Task: estimate the HSE06 result for VPd6In [P4/mmm, no. 123].
Answer: unit cell volume 122.1 Å³ and number of atoms in the cell 8

Q: What does r²SCAN give for Ni3Cu4Zn [C2/m, no. 12]?
A: The unit cell volume (Z = 2) is 178.9 Å³.

Task: estimate the PBEsol result for Ag2Cd2AlV3O12 [Cc, no. 9].
Answer: unit cell volume 997.6 Å³, number of formula units Z 4 and volume per atom 12.47 Å³

Task: estimate the r²SCAN+U result for TiNb2O5 [P-1, no. 2].
Answer: unit cell volume 401.3 Å³ and number of formula units Z 4